Calculated properties

compound & symmetry & case & functional & remark & defect formation energy [eV] \\
\hline
Zn$_{3}$Pd & C2/m & neutral Pd vacancy, supercell of 32 atoms, under palladium-rich conditions & r2SCAN+rVV10 & - & 1.91 \\
Nb$_{2}$HfC$_{2}$ & Immm & neutral Nb vacancy, Nb-rich chemical potentials & r2SCAN meta-GGA & - & 4.86 \\
Zn$_{2}$Hg$_{2}$OF$_{6}$ & Fd$\bar{3}$m & neutral F vacancy, 44-site supercell, all Δμ = 0 relative to the elemental phases & r2SCAN+D4 & - & 3.70 \\
TiGeO$_{4}$ & Cm & neutral Ti self-interstitial, 36-site supercell, all Δμ = 0 relative to the elemental phases & HSE06 hybrid DFT & doubtful: it includes the strain energy of another functional's geometry & -0.38 \\
Ba$_{2}$H$_{3}$I & P$\bar{3}$m1 & neutral I vacancy, 24-site supercell, all Δμ = 0 relative to the elemental phases & SevenNet-l3i5 (machine-learned potential) & - & 2.98 \\
Cd5ZnS4Te2 & P3m1 & neutral S vacancy (site 3 of 4), 36-atom cell, from the pure elements & PET-OMat-S (machine-learned potential) & - & 3.02 \\
La$_{4}$N$_{2}$S$_{3}$ & Pnnm & neutral La vacancy, La-rich chemical potentials & r2SCAN meta-GGA & - & 6.53 \\
CuInTe2 & I-42d & neutral Te vacancy, Te-rich & r2SCAN+rVV10 & - & 2.24 \\
PtCa$_{4}$O$_{6}$ & R$\bar{3}$c & neutral Pt vacancy, Pt-rich chemical potentials & r2SCAN meta-GGA & - & 5.94 \\
Y3Sc2In2N7 & R3m & neutral H interstitial, 42-atom cell, from the pure elements & HSE06 hybrid DFT & doubtful: it includes the strain energy of another functional's geometry & 1.25 \\
BaNiO3-type ZrBaSe$_{3}$ & - & neutral Zr vacancy, Zr-rich chemical potentials & r2SCAN+rVV10 & Another defect let the crystal relax to a form that is 21 meV per atom lower, so the crystal is unstable at 0 K, and these numbers are for the undistorted form & 6.73 \\
TaHf$_{5}$C$_{2}$ & P3m1 & neutral C vacancy (next to 6 Hf), 32-site supercell, all Δμ = 0 relative to the elemental phases & HSE06 hybrid DFT & doubtful: it includes the strain energy of another functional's geometry & 2.45 \\